Computed values

| Formula | Symmetry | Functional | Cell volume (24 atoms) [Å³] |
|---|---|---|---|
| AlAgTe2O8 | C2/m | r2SCAN50 | 323.6 |